Calculated properties

According to HSE06, KLaO2 (P63/mmc, No. 194) has a calculated lowest direct bandgap of 5.28 eV and a calculated energy gap including spin-orbit interaction of 5.22 eV.
According to r2SCAN, RhPt9Zn2 (P4/mmm) has a plasma energy of 3.57 eV, a root-mean-square Fermi velocity of 2.91 ×10⁵ m/s, a ρ_0 × λ of 12.4 ×10⁻¹⁶ Ω m², a lowest free-carrier plasma energy of 2.57 eV, a maximum plasma energy ħω_p of 3.98 eV and a best-axis ρλ of 10.2 ×10⁻¹⁶ Ω m².
According to r2SCAN, Sr2LaPt9 (R-3m, No. 166) has a ρλ along the worst axis of 29.4 ×10⁻¹⁶ Ω m².
At the HSE06 level, a Sb substitutional on Sn (SbSn) in Al2Sn(BO3)2F2 (I41/amd, No. 141) (remark: further charges may be stable) shows a (0/1+) CTL above the VBM of 3.46 eV, a (0/1+) CTL below the CBM of 1.87 eV, a (1-/0) CTL above the VBM of 3.85 eV, a (1-/0) CTL below the CBM of 1.48 eV, a (2-/1-) CTL above the VBM of 4.33 eV and a (2-/1-) CTL below the CBM of 1.00 eV.
At the r²SCAN with spin–orbit coupling level, AuSbSe (C2/c, No. 15) shows a spin splitting of the valence band of 0.00 meV, a valence-band spin-splitting constant of 0.00 eV Å, a conduction-band spin splitting of 0.00 meV and a conduction band spin splitting parameter α_c of 0.00 eV Å.
At the r2SCAN level, TiNbMo6 (Amm2) shows a number of electrons in occupied 3d states per Ti atom of 2.8, a Ti 3d-band center vs. E_F (occupied states) of -1.59 eV, a number of electrons in occupied 4d states per Nb atom of 4.2, a Nb 4d-band center vs. E_F (occupied states) of -2.33 eV, a number of electrons in occupied 4d states per Mo atom of 5.2 and a Mo 4d-band center vs. E_F (occupied states) of -2.37 eV.
According to PBEsol, Sc6MnBi2 (P-62m, No. 189) has a volumetric mass density of 6.19 g cm⁻³, an energy relative to the most stable decomposition products of -13 meV atom⁻¹ and a total DOS at the Fermi energy of 0.50 per eV per atom.
At the r2SCAN level, Ba2SrLaO4 (P2/m, No. 10) shows a reflectivity (450 nm) of 5 %, a reflectivity (550 nm) of 2 %, a reflectivity (633 nm) of 13 % and a reflectivity (650 nm) of 20 %.
At the HSE06 level, a (001)-oriented BiFe(SeO3)3 surface (P212121, No. 19) (outermost layer Se, subsurface O, from the bulk band edges) shows a surface ionization potential of 7.34 eV.
At the r²SCAN+rVV10 level, BaSrPdZn (R3m) (remark: metallic, and in good metals electrons carry most of the heat) shows a charge-carrier thermal conductivity LσT at 300 K calculated with r²SCAN of 23 W/(m·K), a B/G of 2.83, a longitudinal elastic wave velocity (v_l) of 2.74 km/s, a transverse speed of sound of 1.34 km/s, an average sound speed v_avg of 1.51 km/s, a θ_D of 137 K and a minimum phonon thermal conductivity of 0.28 W/(m·K).
At the r2SCAN level, Y3RhIr2Sn3 (P-62m, No. 189) shows an elastic tensor component C11 of 201 GPa, an elastic tensor component C12 of 80.9 GPa, an elastic tensor component C13 of 104 GPa, an elastic tensor component C33 of 145 GPa and an elastic tensor component C44 of 64.3 GPa.
At the r²SCAN with spin–orbit coupling level, ScTaFeRu (P4mm, No. 99) shows a magnetic anisotropy constant K of 0.27 MJ/m³ and a magnetocrystalline energy of 0.10 meV per magnetic atom.
According to QSGW with the vertex, zircon-type yttrium arsenate has an E_g (QSGW with vertex corrections) of 7.94 eV and a minimum direct band gap from QSGW with vertex corrections of 7.94 eV.
According to rVV10, AsOF (Pna21, No. 33) ([001] axis strained uniaxially by +3%) (remark: doubtful: it relaxed to a cell whose proportions differ from the given one's by over 8%) has a lowest zone-centre optic mode frequency (negative when imaginary) of 55.77 cm^-1.
At the r²SCAN with HSE06 band edges level, a Bi vacancy defect (VBi) in sillenite-type Bi12GeO20 (Δμ at the growth limit of lowest defect ΔH_f) (remark: further charges may be stable) shows a defect formation energy at the valence band maximum (q = +3) of 2.72 eV, a defect formation energy at the valence band maximum (q = +2) of 2.13 eV, a defect formation energy at the valence band maximum (q = +1) of 2.76 eV, a defect formation energy at the valence band maximum (q = 0) of 3.95 eV, a defect formation energy at the valence band maximum (q = -1) of 5.40 eV and a defect formation energy at the valence band maximum (q = -3) of 7.54 eV.
At the PBEsol level, BaBi2ZrO6 (R-3, No. 148) (pressurized to 3 GPa) shows a lowest zone-centre optic mode frequency (negative when imaginary) of 52.90 cm^-1, an average high-frequency dielectric constant of 5.340, a zero-frequency electronic refractive index (directional average) of 2.311 and a n_e − n_o of -0.064.
According to r2SCAN, Ni7Rh2Cu (P-1) has a N_3d(E_F) of Ni in states/(eV·Ni atom) of 0.92, a N_4d(E_F) of Rh in states/(eV·Rh atom) of 0.76 and a N_3d(E_F) of Cu in states/(eV·Cu atom) of 0.22.
At the r2SCAN level, BiCd2PaO6 (R3, No. 146) shows a Pa–O nearest-neighbor distance of 2.19 Å, a Cd–O nearest-neighbor distance of 2.22 Å and a Bi–O nearest-neighbor distance of 2.35 Å.
According to PBEsol, Sc2Ni2GeSi (P-6m2, No. 187) (in the unit cell of Nd2Ni2GeSi) has an average nearest-neighbor distance ⟨d_NN⟩ of 2.574 Å and a mean bond length between the Sc site and its 12 nearest neighbours of 3.058 Å.
According to LAK, InGaSb2 (P4/mmm, No. 123) (remark: doubtful: it includes the strain energy of another functional's geometry) has a ΔE_mix vs. Fm-3m InSb and Fm-3m GaSb of 33.23 meV atom⁻¹.
According to r²SCAN+rVV10 shifted to the HSE06 gap, La2ZrTe5 (Pnma, No. 62) has a real part of the refractive index for E ∥ a at 589 nm of 4.34, a refractive index n_b at 589 nm of 3.81 and a refractive index along the c axis at 589 nm of 4.12.
According to r2SCAN, Ba3Al10TiO20 (C2/m) has a root-mean-square displacement of barium atoms along a at 298 K of 0.082 Å, an rms displacement of Ba along the b axis at 298 K of 0.096 Å, a u_rms,∥c(Ba, 298 K) of 0.095 Å, a root-mean-square displacement of aluminum atoms along a at 298 K of 0.067 Å, an rms displacement of Al along the b axis at 298 K of 0.064 Å and a u_rms,∥c(Al, 298 K) of 0.063 Å.
According to r2SCAN, HgCd5O6 (C2/m, No. 12) has a real part ε_1 of the complex permittivity for 633 nm light of 7.3 and an ε_2 at 633 nm of 2.5.
At the HSE06 level, a H substitutional on O (HO) in Si33.33O66.67 glass (remark: this method missed its lab check; a learned potential made the glass; HSE06 spreads holes too much in silica) shows a standard deviation over sites of the vertical charge transition level above the VBM, charge 0 to +1 of 0.18 eV, a standard deviation over sites of the vertical charge transition level above the VBM, charge 0 to -1 of 0.09 eV and a standard deviation over sites of the vertical charge transition level above the VBM, charge -1 to 0 of 0.80 eV.